DFT results

PBEsol run on hexagonal TaRu7 in P-6m2, no. 187, dilute solid solution of gold finished: gold heat of solution = 0.42 eV, ΔH_sol(Au) at saturation = 0.42 eV, ΔV per Au atom = 2.6 Å^3